First-principles data

r2SCAN predicts that In solute in Al at 550 K has a free energy of segregation to grain boundaries of -0.486 eV, a segregation energy at the deepest site of -0.772 eV and a volume added per dissolved atom of 9.99 Å³.

r2SCAN predicts that Al solute in Mo at 650 K has a free energy of segregation to grain boundaries of -0.236 eV, a segregation energy at the deepest site of -0.445 eV and a volume added per dissolved atom of -1.375 Å³.